Computed values

tetragonal lead monoxide, substitutional silver on the lead site, 12.5% Ag | RS-DDH (remark: doubtful) | calculated widest gap near the Fermi level 1.596 eV [measured: undoped PbO (α, P4/nmm): band gap = 1.96 eV (direct)]
In7GaSe6S2 (P3m1), neutral S vacancy (site 2 of 2), 48-atom cell | HSE06+D3(BJ) | calculated widest gap near the Fermi level 1.021 eV | calculated gap between filled and empty levels 1.021 eV